Computed values

- GaPtHfLi (F-43m, No. 216): GGA-PBEsol lowest optical phonon at the zone centre (negative if imaginary) 155.7 cm⁻¹, mean electronic relative permittivity 16.61, long-wavelength refractive index (mean over directions) 4.076, birefringence (extraordinary less ordinary index) 0.000
- Zn3PCl3 (Pm): GGA-PBEsol lowest optical phonon at the zone centre (negative if imaginary) 53.58 cm⁻¹, mean electronic relative permittivity 4.422, long-wavelength refractive index (mean over directions) 2.103